Calculated properties

crystal	symmetry	functional	remark	result
orthorhombic Na$_{2}$PbI$_{4}$	Cmmm	PET-OMat-S (machine-learned potential)	-	unit cell volume 570.1 Å³; number of formula units Z 2; volume per atom 40.72 Å³
orthorhombic AlCu	Cmmm	r2SCAN meta-GGA	-	unit cell volume 178.6 Å³; number of formula units Z 6
cubic BaSnO3	Pm-3m	DFT (PBE)	-	unit cell volume (Z = 1) 74.24 Å³
tetragonal MgTl$_{2}$Se$_{4}$	P$\bar{4}$2m	r2SCAN-L	-	unit cell volume 209.1 Å³; number of atoms in the cell 7
tetragonal Ba$_{2}$LaFe$_{3}$O$_{8}$	P4/mmm	r2SCAN+U	-	unit cell volume 189.4 Å³; number of formula units Z 1
cubic NiAl$_{12}$	Im$\bar{3}$	r2SCAN meta-GGA	-	unit cell volume 412.7 Å³; number of formula units Z 2
β-GaS	P63/mmc	vdW-DF3-opt2	-	unit cell volume (Z = 4) 174.1 Å³; volume per atom 21.76 Å³
alpha-KHF2	I4/mcm	MS2	-	unit cell volume 215.4 Å³; number of formula units Z 4; volume per atom 13.46 Å³
trigonal LaScO$_{3}$	P3m1	SevenNet-0 (machine-learned potential)	-	unit cell volume (Z = 1) 71.28 Å³
trigonal InBSb$_{2}$	P3m1	MS-B86bl	-	unit cell volume (4 atoms) 104.0 Å³
CaMgCrO4	Fmm2	SevenNet-0 (machine-learned potential)	not the ground state	unit cell volume (Z = 4) 322.8 Å³
tetragonal Ca$_{4}$ZnBi	P4mm	r2SCAN meta-GGA	-	unit cell volume (6 atoms) 194.9 Å³; volume per atom 32.48 Å³
tetragonal Si$_{3}$Sn	I4/mmm	r2SCAN+rVV10	-	unit cell volume 142.4 Å³; number of formula units Z 2
hexagonal BaMg$_{3}$Zn$_{2}$	P6/mmm	r2SCAN meta-GGA	-	unit cell volume 150.4 Å³; number of atoms in the cell 6
Ta4GeSn3	Cmmm	HSE06 hybrid DFT	-	unit cell volume 303.6 Å³; number of atoms in the cell 16
rhombohedral RbHoO$_{2}$	R$\bar{3}$m	r2SCAN meta-GGA	-	unit cell volume (hexagonal axes, Z = 3) 201.6 Å³